Simulation summary

| Crystal | Symmetry | Case | Theory | Remark | Result |
|---|---|---|---|---|---|
| Y2RhIrGe2 | Pmc2_1 | - | HSE | - | computed E_gap 0.0 eV |
| Ca2AgBi | P4/mmm | - | r2SCAN+rVV10 | - | product of resistivity and electron mean free path along the least favourable axis 50.7 ×10⁻¹⁶ Ω m² |
| TiFe6Ge | P4/mmm | - | r²SCAN | - | bare intraband plasma frequency ħω_p 4.02 eV; minimum unscreened plasma energy over polarizations 3.38 eV; lowest plasmon energy 16.78 eV; −Re(ε)/Im(ε) at a wavelength of 633 nm 0.00; absorptance averaged over the solar spectrum in the opaque limit 41 %; VLT (10 nm film) 23 % |
| ScZrPdIn | P4mm | - | r²SCAN | - | reflectance at a wavelength of 450 nm 45 %; reflectance at a wavelength of 550 nm 52 %; reflectance at a wavelength of 633 nm 53 %; reflectance at a wavelength of 650 nm 53 % |
| TlSbF6 (thallium hexafluoroantimonate) | R-3m | - | HSE | - | computed direct gap Eg,dir 5.872 eV |
| Mg4GeSe6 | Cc | - | r2SCAN+rVV10 shifted to the HSE06 gap | - | computed excess of the optical onset over the energy gap 0.58 eV; energy at which direct absorption first reaches 10 per micrometre 3.74 eV; α at 589 nm (direct transitions only) 0.15 per μm; ideal solar cell efficiency η (thickness L = 0.5 μm, direct absorption) 10.5 % |
| AgCuCdGeSe4 | I-4 | Cd-site Li | HSE | - | (−1/0) acceptor level above the valence band 0.05 eV; (−1/0) acceptor level below the conduction band 0.76 eV |
| GaBr2 (gallium dibromide) | Pnna | - | r2SCAN and r2SCAN+rVV10 | - | ε(0) 17 |
| SrCo2O4 | P2_1/m | - | r²SCAN | - | formation energy from the elements -1.8 eV per atom |
| CoAgAu5 | R3m | - | SevenNet-0 (machine-learned potential) | - | volume 17 Å³ per atom |
| CsBa2Ta3O10 | P4/mmm | O vacancy, 2h position, fractional coordinates 0.5, 0.5, 0.1, optimal growth conditions for forming this defect | r2SCAN with HSE06 band edges | further charges may be stable | defect formation enthalpy with the Fermi energy at midgap -2.98 eV |
| Ta7Cr6 | - | film, in (10-11) orientation,, approximately 8 Å thick | r²SCAN | - | electron work function 4.1 eV |
| amorphous Fe76B24 | - | - | r²SCAN | a learned potential made the glass | volumetric mass density 7.269 g/cm3; average coordination number 12.075; bond length averaged over all bonds 2.452 Å; formation energy relative to the pure elements 0.006 eV per atom |
| SnF3 | P4_2/mcm | - | r2SCAN shifted to the HSE06 gap | - | energy at which direct absorption first reaches 1 per micrometre 4.74 eV; computed excess of the optical onset over the energy gap 0.60 eV; energy at which direct absorption first reaches 10 per micrometre 4.82 eV; α at 589 nm (direct transitions only) 0.00 per μm; ideal solar cell efficiency η (thickness L = 0.5 μm, direct absorption) 0.0 % |
| Mn2Si | P6_3/mmc | - | r²SCAN | - | interband ε2 at 0.5 eV 43; interband ε2 at 0.75 eV 30; interband ε2 at 1 eV 27; interband ε2 at 1.25 eV 24; interband ε2 at 1.5 eV 21; interband ε2 at 2 eV 17 |
| PbFeIn2O6 | R3 | - | r2SCAN+U | - | ħω_p 1.07 eV; root-mean-square Fermi velocity 1.86 ×10⁵ m/s; ρ0 × λ 127 ×10⁻¹⁶ Ω m²; transport spin polarization 70 % |
| SrRhInSn | R3m | - | HSE | - | computed E_gap 0.0 eV |
| Ti3FeN | Cmcm | N-site P, site fraction 1/6 | WC | - | density of states within about 0.4 eV of the Fermi energy 0.734 states/eV per atom |
| Ti3SiC2–Ge(001) interface | - | - | r2SCAN with HSE06 band edges | this method failed its lab check | electron barrier height 0.46 eV; hole barrier height 0.19 eV |
| La2MgNi9 | R3m | - | r2SCAN + spin-orbit coupling | - | magnetocrystalline anisotropy K -0.11 MJ/m³; magnetocrystalline anisotropy energy -0.013 meV per magnetic atom; total spin magnetisation (μ₀M_spin) 0.15 T |
| Na5ReN4 | Pmmn | - | r²SCAN | - | formation energy from the elements -0.4 eV per atom |
| Y2Si2O7 | P21/m | - | GGA-PBEsol | - | formation energy from the elements -3.3 eV per atom |
| MgIr2Sn2 | P-3m1 | - | GGA-PBEsol | without LO-TO splitting | top zone-centre optical mode 301 cm⁻¹ |
| CsTiV2W8Si22N44 | Pm | - | r²SCAN | - | ρ_calc 4.78 g/cm3; decomposition energy (negative if stable) 27 meV/atom; cohesive energy 6.16 eV per atom |
| KFeScS3 | P2_1/m | - | r²SCAN | - | average electron effective mass 19.00 mₑ |
| Ba2PaVO6 | Fm-3m | - | r²SCAN | - | E above hull 0.0 meV/atom; cohesive energy 6.56 eV per atom; ρ_calc 7.30 g/cm3; formation energy E_f calculated with spin–orbit coupling (SOC) -3.360 eV per atom |
| Ba2FePbO6 | Fm-3m | - | HSE | not the ground state | computed E_gap 0.0 eV |
| CuMg30VO32 | Pmmm | - | r2SCAN+U | - | E above hull 30 meV/atom; ρ_calc 3.76 g/cm3 |
| Ti2NbS6 | C2/m | - | r2SCAN+rVV10 | - | density of electronic states at εF 0.34 per eV per atom |
| Cd2Ge2As3P | C2 | Ge vacancy | HSE | further charges may be stable | (0/+2) transition level above the valence band 0.04 eV; (0/+2) transition level below the conduction band 0.78 eV |
| orthorhombic ScSi(111)/4H SiC(11-20) | - | - | r2SCAN+rVV10 with HSE06 band edges | this method failed a lab check: a barrier's change between two metals on one substrate | electron barrier height 1.69 eV; hole barrier height 1.46 eV |
| Ni4ZnAl | C2/m | (100) face, film thickness 15.3 Å | LDA | - | density of states within about 0.2 eV of the Fermi energy 0.900 states/eV per atom |